Simulation summary

| Compound | Symmetry | Functional | Result |
|---|---|---|---|
| Pd₅ZrAs | P4/mmm | PET-OMat-S (machine-learned potential) | B0 145 GPa |
| K2AgPuCl6 | P21/c | r2SCAN+U | K 3p PDOS per atom integrated over occupied states 6.0; centre of gravity of the occupied K 3p states with respect to the top of the valence band -12.84 eV; Ag 4d PDOS per atom integrated over occupied states 9.9; centre of gravity of the occupied Ag 4d states with respect to the top of the valence band -1.99 eV; Pu 6d PDOS per atom integrated over occupied states 1.8; Pu 5f PDOS per atom integrated over occupied states 5.2 |
| Hg₃GeTe₂F₆ | P-3m1 | r2SCAN+rVV10 | Te 5s PDOS per atom integrated over occupied states 1.9; centre of gravity of the occupied Te 5s states with respect to the top of the valence band -10.24 eV; Te 5p PDOS per atom integrated over occupied states 4.3; centre of gravity of the occupied Te 5p states with respect to the top of the valence band -1.56 eV; F 2p PDOS per atom integrated over occupied states 5.7; centre of gravity of the occupied F 2p states with respect to the top of the valence band -2.48 eV |
| HfCs₂Br₂I₄ | C2/m | DFT (r2SCAN) | theoretical energy band gap 2.5 eV |